Simulation summary

ZrTaPt8 (Cmmm) by SCAN -> DOS within ~0.2 eV of E_F 0.949 states/eV per atom
cubic ErZrCo2 intermetallic (Fm-3m), +1.5% equibiaxial strain in (110) by r2SCAN -> DOS within ~0.2 eV of E_F 0.428 states/eV per atom, Fermi-surface average of v_F 5.230 10⁵ m/s, spin polarization P close to the Fermi level 34.87 %, largest on-site spin moment 2.682 Bohr magnetons
orthorhombic tantalum arsenide (TaAs) (Immm) by MS2 -> DOS within ~0.2 eV of E_F 0.535 states/eV per atom, Fermi-surface average of v_F 4.956 10⁵ m/s
WNi5Al4 (P4/mmm), +3% biaxial strain in the (001) plane by r2SCAN -> DOS within ~0.2 eV of E_F 0.607 states/eV per atom, ⟨σ_∥⟩ (tension positive) 5.292 GPa